compound & space group & case & theory & remark & result & expt. \\
\hline
Ag$_3$Ga$_3$Sn & P6$_3$/mmc, hexagonal & - & r2SCAN & - & Ag 4d electron count per atom (filled states) 9.8; occupied Ag 4d band center relative to the Fermi level -5.18 eV; Ga 4s electron count per atom (filled states) 1.3; occupied Ga 4s band center relative to the Fermi level -5.58 eV; Ga 4p electron count per atom (filled states) 2.0; occupied Ga 4p band center relative to the Fermi level -3.65 eV & - \\
CuIn$_2$PSe$_2$ & I$\bar{4}$m2, tetragonal & at 4 GPa & WC & - & lowest q = 0 optical phonon frequency ν$_{opt}$ (minus sign if imaginary) 33.20 1/cm & - \\
Mn$_2$AgAu$_9$ & P4/mmm, tetragonal & - & r2SCAN + SOC & - & MAE/V 0.47 MJ/m³; E$_{MCA}$ 0.30 meV per magnetic atom & - \\
cesium dithionate & P6$_3$mc, hexagonal & - & r2SCAN & - & F$_{vib}$ including zero-point energy at 50 K 76 meV/atom; F$_{vib}$ including zero-point energy at 100 K 72 meV/atom; F$_{vib}$ including zero-point energy at 200 K 53 meV/atom; F$_{vib}$ including zero-point energy at 298 K 27 meV/atom; F$_{vib}$ including zero-point energy at 600 K -85 meV/atom; F$_{vib}$ including zero-point energy at 1000 K -287 meV/atom & - \\
PdNiAgIn$_2$ & P3m1, trigonal & at 4 GPa & MACE-MPA-0 (machine-learned potential) & - & average volume per atom 18 Å³/atom & - \\
sphalerite (zinc sulfide) & - & Na-vacancy pair (NaZn–VZn) & r2SCAN & Na_Zn–v_Zn can rearrange into a lower defect & ΔE relative to the closest pair (lowest found, q = -3, d = 5.39 Å) -0.32 eV & - \\
PtSi/Si(001), with segregated Se & - & - & r2SCAN with HSE06 band edges & this method failed its lab check & E$_c$ − E$_F$ at the interface 0.43 eV; E$_F$ − E$_v$ at the interface 0.69 eV & - \\
1T-HfSe2 & P-3m1 & sheet, 1 layer & r2SCAN+D3(BJ) & - & cleaving energy 0.3 J m⁻² & - \\
ZrPt2S5Se & P3m1 & on the lattice of TiPt2S5Se & r2SCAN+D3(BJ) & - & lowest q = 0 optical phonon frequency ν$_{opt}$ (minus sign if imaginary) 30.80 1/cm & - \\
AgIn4AlSe8 & P-42m & - & MS2 & doubtful: it includes the strain energy of another functional's geometry & ΔH$_f$ -0.6 eV atom⁻¹ & - \\
Fe$_2$Al$_5$ & R$\bar{3}$m, rhombohedral & - & the learned potential PET-OMATPES, at its own relaxed structure and not DFT's & - & mean atomic volume of the MLFF-optimized structure 13.48 Å³/atom; MLIP formation energy (MLIP-relaxed structures) -0.158 eV atom⁻¹; MLIP energy above competing phases (MLIP-relaxed structures) 86 meV/atom & Fe2Al5 (Cmcm): formation enthalpy = -178 kJ/mol (298 K, reaction of elemental powders, possibly incomplete, DSC reaction synthesis) \\
double perovskite lanthanum zinc titanate & - & F incorporated on the O sublattice (FO), site 4e at 0.34 0.22 0.04, in the growth that favours it most & r2SCAN with HSE06 band edges & further charges may be stable & formation energy at the VBM for charge state +1 -2.27 eV; formation energy at the VBM for charge state 0 1.62 eV & - \\
Hf5Ge4 & P63/mcm & - & r2SCAN & - & ΔH$_f$ -0.7 eV atom⁻¹ & - \\
Ba$_6$Er$_2$Ga$_4$O$_{15}$ & P2/c, monoclinic & - & r2SCAN & - & Ba 5p electron count per atom (filled states) 5.9; mean energy of the filled barium 5p states measured from the valence band edge -10.43 eV; Er 5d electron count per atom (filled states) 1.4; mean energy of the filled erbium 5d states measured from the valence band edge -2.10 eV; Ga 4s electron count per atom (filled states) 0.5; mean energy of the filled gallium 4s states measured from the valence band edge -4.84 eV & - \\
SrLaAu$_3$ & Cmcm, orthorhombic & - & r2SCAN & - & D(E$_F$) 0.49 per eV per atom & - \\
DyPtAs & P6$_3$/mmc, hexagonal & - & r2SCAN & - & absorption cross section per unit volume of a small sphere in water from 400 to 700 nm 15 μm²/μm³; absorption cross section per unit volume of a small sphere in water from 700 to 1350 nm 5.8 μm²/μm³ & - \\
AuAg$_2$Zn & I4/mmm, tetragonal & - & PBEsol & - & density of electronic states g(E) within roughly 0.2 eV on either side of the Fermi level 0.274 states/eV per atom; mean magnitude of the group velocity on the Fermi surface 12.67 10⁵ m/s; Hill-averaged shear modulus G$_H$ 21.59 GPa; Young's modulus (Voigt–Reuss–Hill average) 61.38 GPa; elastic stiffness coefficient c$_{11}$ 140.7 GPa; elastic stiffness coefficient c$_{12}$ 135.4 GPa & - \\
TmRhIn & P$\bar{6}$2m, hexagonal & - & r2SCAN & - & electric field gradient (EFG) V$_{zz}$ at indium nuclei -3.07 ×10²¹ V/m²; asymmetry parameter of the electric field gradient at In 0.17; unsigned quadrupole coupling constant (QCC) of In 57.3 MHz; highest-frequency In NQR line 9.52 MHz & - \\
Hg$_6$S$_3$Se$_2$Te & P3m1, trigonal & on the lattice of Cd6S3Se2Te & r2SCAN & - & average nearest-neighbor distance ⟨d$_{NN}$⟩ 2.598 Å; ⟨d⟩ from the Hg site to its 4 NNs 2.635 Å & - \\
YSc$_5$N$_6$ & C2/m, monoclinic & interstitial Sc (Sc$_{i}$) & r2SCAN with HSE06 band edges & further charges may be stable & (3+/2+) defect level above the top of the valence band 0.95 eV; (3+/2+) defect level below the bottom of the conduction band 0.01 eV; (2+/+) defect level above the top of the valence band 0.95 eV; (2+/+) defect level below the bottom of the conduction band 0.00 eV; (+/0) defect level above the top of the valence band 0.95 eV; (+/0) defect level below the bottom of the conduction band 0.00 eV & - \\
PbCdSeTe & P-4m2 & on the lattice of HgCdSeTe & r2SCAN & - & theoretical minimum vertical band gap 0.647 eV & - \\
Na2GeTeO6 & R-3 & - & PBEsol & - & Debye characteristic temperature from elastic data 600.9 K & - \\
CoAu$_5$ & P4/mmm, tetragonal & +1.5% biaxial strain in the (001) plane, other dimensions held & r2SCAN+rVV10 & doubtful: the run may have ended in a false, metastable or unconverged electronic or spin state & net spin moment 0.3 μ_B/atom & - \\
SrTiF6 & R-3m & -1.5% biaxial strain in the (0001) plane & HSE06+BSE & - & binding energy E$_b$ of the lowest-energy direct exciton 2.815 eV; energy of the lowest optically active exciton 4.545 eV; refractive index n at 589 nm with electron-hole interaction 1.671 & - \\
C7H10O5 & P21 & at 6 GPa & r2SCAN+D3(BJ) & - & cell parameter a 4.686 Å; unit-cell edge length b 7.329 Å; c-axis length 9.018 Å; crystal density 1.873 g/cm³; average nearest-neighbor distance ⟨d$_{NN}$⟩ 1.139 Å; d$_{min}$(O–first shell) 0.990 Å & - \\
LaHfPd$_6$ & Fm$\bar{3}$m, cubic & (1 1 0) facet & r2SCAN & - & surface energy 1.6 J m⁻² & - \\
Y$_2$TiTaSi$_2$ & P$\bar{4}$m2, tetragonal & - & r2SCAN & - & Y-site μ$_{spin}$ magnitude (incl. SOC) 0.16 Bohr magnetons & - \\
Sc2TiB5 & Cmcm & spin-orbit: if heavy & phonons alone in r2SCAN, at 300 K & - & ρ$_{ph}$(300 K) from r2SCAN with any SOC correction 14.10 μΩ cm; electron mean free path λ at 300 K (r2SCAN, with any SOC correction) 10.5 nm & - \\
Ac2Mn2S5 & C2/m & - & r2SCAN & - & electron effective mass for density of states calculations 0.67 m_0; effective DOS N$_c$ (T = 300 K) 1.4e+19 per cm³; energy distance to the next-lowest conduction band with the same spin orientation 0.82 eV; m$_h$ 1.7 m_0; density-of-states mass m$_d$* for holes 3.5 m_0; valence band effective density of states N$_v$ at 300 K 1.6e+20 per cm³ & - \\
CaCu2P2 & P4/nmm & - & r2SCAN & - & ε$_2$^inter(0.5 eV) 43; ε$_2$^inter(0.75 eV) 19; ε$_2$^inter(1 eV) 14; ε$_2$^inter(1.25 eV) 8.7; ε$_2$^inter(1.5 eV) 5.4; ε$_2$^inter(2 eV) 4.0 & - \\
PdCu6Au & P-6m2 & - & r2SCAN & metallic, and in good metals electrons carry most of the heat & B/G 3.33; longitudinal elastic wave velocity (v$_l$) 4.54 km/s; shear sound velocity 2.10 km/s; mean acoustic wave velocity 2.37 km/s; Debye temperature 302 K; lower limit of lattice thermal conductivity 0.89 W/(m K) & - \\
1T-chromium ditelluride & - & - & r2SCAN+U+rVV10 & - & exfoliation energy per unit area 27.9 meV/Å^2; non-dispersion part of the exfoliation energy 12.69 meV/Å^2 & - \\